## Co2Rh4Pt3 (C2/m, monoclinic)
DFT (r2SCAN) results
density of states at the Fermi level with spin-orbit coupling: 1.02 per eV per atom
cohesive energy including spin-orbit coupling: 5.12 eV per atom

## TaNi2B2 (Cmc21, orthorhombic)
DFT (r2SCAN) results
density of states at the Fermi level with spin-orbit coupling: 0.48 per eV per atom
cohesive energy including spin-orbit coupling: 6.34 eV per atom

## ScIr2B2 (I4/mmm, tetragonal)
DFT (r2SCAN) results
density of states at the Fermi level with spin-orbit coupling: 0.36 per eV per atom
cohesive energy including spin-orbit coupling: 6.59 eV per atom

## La3Al2Sn3 (Cmcm)
DFT (r2SCAN) results
density of states at the Fermi level with spin-orbit coupling: 0.49 per eV per atom

## Sc6PdSn2 (P-62m, hexagonal)
DFT (r2SCAN) results
density of states at the Fermi level with spin-orbit coupling: 0.69 per eV per atom

## PdAu6Zn (I4/mmm, tetragonal)
DFT (r2SCAN) results
density of states at the Fermi level with spin-orbit coupling: 0.33 per eV per atom

## La2IrAuZn4 (Amm2, orthorhombic)
DFT (r2SCAN) results
density of states at the Fermi level with spin-orbit coupling: 0.51 per eV per atom

## Ti3VIr2 (Pmmm, orthorhombic)
DFT (r2SCAN) results
density of states at the Fermi level with spin-orbit coupling: 0.63 per eV per atom
cohesive energy including spin-orbit coupling: 5.92 eV per atom

## CuHg2GaTe4 (I-4, tetragonal)
r2SCAN+rVV10 results
density of states at the Fermi level with spin-orbit coupling: 0.007 per eV per atom

## MgTi4SnC2 (P-6m2)
DFT (r2SCAN) results
density of states at the Fermi level with spin-orbit coupling: 0.35 per eV per atom

## Ti2Ni3Pt4 (C2/m, monoclinic)
DFT (r2SCAN) results
density of states at the Fermi level with spin-orbit coupling: 0.79 per eV per atom
cohesive energy including spin-orbit coupling: 5.49 eV per atom

## CsGaSnTe3 (Cmcm, orthorhombic)
r2SCAN+rVV10 results
density of states at the Fermi level with spin-orbit coupling: 0.06 per eV per atom

## BaIr2Cu (R3m)
DFT (r2SCAN) results
density of states at the Fermi level with spin-orbit coupling: 0.45 per eV per atom

## Mg12AuIn3 (P4/mmm, tetragonal)
DFT (r2SCAN) results
density of states at the Fermi level with spin-orbit coupling: 0.35 per eV per atom

## Ti4AuGeN2 (P-6m2, hexagonal)
DFT (r2SCAN) results
density of states at the Fermi level with spin-orbit coupling: 0.43 per eV per atom

## Ti2InSb3 (P-4m2, tetragonal)
DFT (r2SCAN) results
density of states at the Fermi level with spin-orbit coupling: 0.23 per eV per atom

## Ba5SrPt3 (P2/m)
DFT (r2SCAN) results
density of states at the Fermi level with spin-orbit coupling: 0.33 per eV per atom

## Pd2ZrTe3 (P21/m)
r2SCAN+rVV10 results
density of states at the Fermi level with spin-orbit coupling: 0.65 per eV per atom

## Y3IrGa3Si2 (P-62m, hexagonal)
DFT (r2SCAN) results
density of states at the Fermi level with spin-orbit coupling: 0.22 per eV per atom

## TiPd2Au (Pmmn, orthorhombic)
DFT (r2SCAN) results
density of states at the Fermi level with spin-orbit coupling: 0.51 per eV per atom

## Na2Au3TlAs2 (R-3m, rhombohedral)
DFT (r2SCAN) results
density of states at the Fermi level with spin-orbit coupling: 0.03 per eV per atom

## Zr3AuN (Pm-3m)
DFT (r2SCAN) results
density of states at the Fermi level with spin-orbit coupling: 0.59 per eV per atom

## Sr3IrC4 (C2/m, monoclinic)
DFT (r2SCAN) results
density of states at the Fermi level with spin-orbit coupling: 0.29 per eV per atom

## Hf2MnCu (P4/mmm, tetragonal)
DFT (r2SCAN) results
density of states at the Fermi level with spin-orbit coupling: 0.66 per eV per atom
cohesive energy including spin-orbit coupling: 4.89 eV per atom

## Ca3HfTa3N8 (R-3m, rhombohedral)
DFT (r2SCAN) results
density of states at the Fermi level with spin-orbit coupling: 0.15 per eV per atom
cohesive energy including spin-orbit coupling: 6.34 eV per atom

## YTi2Pt2 (I4/mmm, tetragonal)
DFT (r2SCAN) results
density of states at the Fermi level with spin-orbit coupling: 0.77 per eV per atom
cohesive energy including spin-orbit coupling: 5.71 eV per atom

## CrMnNi4Sn2 (R-3m, rhombohedral)
DFT (r2SCAN) results
density of states at the Fermi level with spin-orbit coupling: 0.56 per eV per atom

## rutile PtO2 (P42/mnm)
DFT (r2SCAN) results
density of states at the Fermi level with spin-orbit coupling: 0.20 per eV per atom
cohesive energy including spin-orbit coupling: 4.23 eV per atom

## Heusler Pd2HfIn
DFT (r2SCAN) results
density of states at the Fermi level with spin-orbit coupling: 0.53 per eV per atom

## ScHf2Ti3N6 (C2/m, monoclinic)
DFT (r2SCAN) results
density of states at the Fermi level with spin-orbit coupling: 0.36 per eV per atom
cohesive energy including spin-orbit coupling: 6.85 eV per atom

## PtAuAl2 (P4mm, tetragonal)
DFT (r2SCAN) results
density of states at the Fermi level with spin-orbit coupling: 0.27 per eV per atom

## La2Pd3AuP4 (P-4m2)
DFT (r2SCAN) results
density of states at the Fermi level with spin-orbit coupling: 0.28 per eV per atom